Computed values

W2InLaO8 [I-4, #82]
functional: DFT-r2SCAN
conventional cell volume: 365.3 Å³
number of formula units Z: 2